formula; symmetry; method; result
Sc2CuAs; P2_1/m; r²SCAN; "Sc 3d partial density of states at the Fermi level per eV per Sc atom 1.19; Cu 3d partial density of states at the Fermi level per eV per Cu atom 0.11; As 4s partial density of states at the Fermi level per eV per As atom 0.011; As 4p partial density of states at the Fermi level per eV per As atom 0.079"
MoNi2Ir; I-4m2; r²SCAN; "Mo 4d partial density of states at the Fermi level per eV per Mo atom 1.02; Ni 3d partial density of states at the Fermi level per eV per Ni atom 0.68; Ir 5d partial density of states at the Fermi level per eV per Ir atom 0.49"
Hg3Ga4I4; C2/m; r2SCAN+rVV10; "Hg 5d partial density of states at the Fermi level per eV per Hg atom 0.00; Ga 4s partial density of states at the Fermi level per eV per Ga atom 0.013; Ga 4p partial density of states at the Fermi level per eV per Ga atom 0.030; I 5p partial density of states at the Fermi level per eV per I atom 0.010"
Sc3PuS4; R-3m; r²SCAN; "Sc 3d partial density of states at the Fermi level per eV per Sc atom 0.82; Pu 6d partial density of states at the Fermi level per eV per Pu atom 0.22; Pu 5f partial density of states at the Fermi level per eV per Pu atom 2.44; S 3p partial density of states at the Fermi level per eV per S atom 0.064"
Eu5In2Sb6; Pbam; r2SCAN+rVV10; "Eu 5d partial density of states at the Fermi level per eV per Eu atom 0.11; Eu 4f partial density of states at the Fermi level per eV per Eu atom 0.35; In 5s partial density of states at the Fermi level per eV per In atom 0.019; In 5p partial density of states at the Fermi level per eV per In atom 0.037; Sb 5s partial density of states at the Fermi level per eV per Sb atom 0.009; Sb 5p partial density of states at the Fermi level per eV per Sb atom 0.096"
GaV2S4; Imm2; r²SCAN; "Ga 4s partial density of states at the Fermi level per eV per Ga atom 0.032; Ga 4p partial density of states at the Fermi level per eV per Ga atom 0.059; V 3d partial density of states at the Fermi level per eV per V atom 0.52; S 3p partial density of states at the Fermi level per eV per S atom 0.045"
Sr3LaZn4; P4/mmm; r²SCAN; "Sr 4d partial density of states at the Fermi level per eV per Sr atom 0.72; La 5d partial density of states at the Fermi level per eV per La atom 0.89; La 4f partial density of states at the Fermi level per eV per La atom 0.14; Zn 3d partial density of states at the Fermi level per eV per Zn atom 0.006"
TiNbPdAl; P4mm; r²SCAN; "Ti 3d partial density of states at the Fermi level per eV per Ti atom 0.73; Nb 4d partial density of states at the Fermi level per eV per Nb atom 0.42; Pd 4d partial density of states at the Fermi level per eV per Pd atom 0.13; Al 3p partial density of states at the Fermi level per eV per Al atom 0.18"
UCu5; F-43m; r²SCAN; "U 6d partial density of states at the Fermi level per eV per U atom 0.65; U 5f partial density of states at the Fermi level per eV per U atom 1.93; Cu 3d partial density of states at the Fermi level per eV per Cu atom 0.097"
Ba3Cu4Zn2; C2/m; r²SCAN; "Ba 5d partial density of states at the Fermi level per eV per Ba atom 0.92; Cu 3d partial density of states at the Fermi level per eV per Cu atom 0.083; Zn 3d partial density of states at the Fermi level per eV per Zn atom 0.008"
SrPt3O4; Pm-3n; r²SCAN; "Sr 4d partial density of states at the Fermi level per eV per Sr atom 0.008; Pt 5d partial density of states at the Fermi level per eV per Pt atom 0.28; O 2p partial density of states at the Fermi level per eV per O atom 0.035"
TiMnFeSi; F-43m; r²SCAN; "Ti 3d partial density of states at the Fermi level per eV per Ti atom 0.12; Mn 3d partial density of states at the Fermi level per eV per Mn atom 1.62; Fe 3d partial density of states at the Fermi level per eV per Fe atom 0.91; Si 3p partial density of states at the Fermi level per eV per Si atom 0.057"
ordered Zr0.5Ti1.5Fe; P4/mmm; r²SCAN; "Zr 4d partial density of states at the Fermi level per eV per Zr atom 1.29; Ti 3d partial density of states at the Fermi level per eV per Ti atom 0.81; Fe 3d partial density of states at the Fermi level per eV per Fe atom 0.47"
LiSrRu2O8; C2/m; r²SCAN; "Sr 4d partial density of states at the Fermi level per eV per Sr atom 0.045; Ru 4d partial density of states at the Fermi level per eV per Ru atom 0.72; O 2p partial density of states at the Fermi level per eV per O atom 0.28"
Ag2Ga2Al3; P-1; r²SCAN; "Ag 4d partial density of states at the Fermi level per eV per Ag atom 0.071; Ga 4s partial density of states at the Fermi level per eV per Ga atom 0.11; Ga 4p partial density of states at the Fermi level per eV per Ga atom 0.29; Al 3p partial density of states at the Fermi level per eV per Al atom 0.23"
Hf3CoNi2; P4/mmm; r²SCAN; "Hf 5d partial density of states at the Fermi level per eV per Hf atom 0.69; Co 3d partial density of states at the Fermi level per eV per Co atom 0.19; Ni 3d partial density of states at the Fermi level per eV per Ni atom 0.46"
LiScPdAl; F-43m; r²SCAN; "Sc 3d partial density of states at the Fermi level per eV per Sc atom 1.45; Pd 4d partial density of states at the Fermi level per eV per Pd atom 0.26; Al 3p partial density of states at the Fermi level per eV per Al atom 0.97"
LaNpSn6; P4/mmm; r²SCAN; "La 5d partial density of states at the Fermi level per eV per La atom 0.40; La 4f partial density of states at the Fermi level per eV per La atom 0.21; Np 6d partial density of states at the Fermi level per eV per Np atom 0.39; Np 5f partial density of states at the Fermi level per eV per Np atom 0.82; Sn 5s partial density of states at the Fermi level per eV per Sn atom 0.072; Sn 5p partial density of states at the Fermi level per eV per Sn atom 0.40"
Mg14MnZn; Amm2; r²SCAN; "Mn 3d partial density of states at the Fermi level per eV per Mn atom 0.73; Zn 3d partial density of states at the Fermi level per eV per Zn atom 0.005"
Pt2AuZn4; Cmmm; r²SCAN; "Pt 5d partial density of states at the Fermi level per eV per Pt atom 0.20; Au 5d partial density of states at the Fermi level per eV per Au atom 0.033; Zn 3d partial density of states at the Fermi level per eV per Zn atom 0.006"
Mg4AuGa; P4/mmm; r²SCAN; "Au 5d partial density of states at the Fermi level per eV per Au atom 0.026; Ga 4s partial density of states at the Fermi level per eV per Ga atom 0.048; Ga 4p partial density of states at the Fermi level per eV per Ga atom 1.08"
Sr3Pt8Bi; R3m; r²SCAN; "Sr 4d partial density of states at the Fermi level per eV per Sr atom 0.22; Pt 5d partial density of states at the Fermi level per eV per Pt atom 0.46; Bi 6s partial density of states at the Fermi level per eV per Bi atom 0.013; Bi 6p partial density of states at the Fermi level per eV per Bi atom 0.96"
Zr4NbRu5; P4/mmm; r²SCAN; "Zr 4d partial density of states at the Fermi level per eV per Zr atom 0.23; Nb 4d partial density of states at the Fermi level per eV per Nb atom 0.80; Ru 4d partial density of states at the Fermi level per eV per Ru atom 0.40"
Tl2Mn2TiTe6; C2/m; r2SCAN+rVV10; "Tl 6s partial density of states at the Fermi level per eV per Tl atom 0.082; Tl 6p partial density of states at the Fermi level per eV per Tl atom 0.13; Mn 3d partial density of states at the Fermi level per eV per Mn atom 0.26; Ti 3d partial density of states at the Fermi level per eV per Ti atom 0.80; Te 5s partial density of states at the Fermi level per eV per Te atom 0.013; Te 5p partial density of states at the Fermi level per eV per Te atom 0.45"